[SevenNet-l3i5 (machine-learned potential)] rhombohedral ZrBaO3 (space group R-3): unit cell volume (hexagonal axes) = 506.5 Å³, number of formula units Z = 6, volume per atom = 16.88 Å³